* chalcopyrite InAgSe$_2$ [I$\bar{4}$2d], (110) in-plane biaxial strain of +1%: LDA strain energy E$_s$ 1.269 meV/atom, half-trace of the in-plane stress tensor (compression negative) 0.749 GPa